1. Hf2FeNi (Fm-3m): r²SCAN volume of the unit cell (Z = 4) 253.9 Å³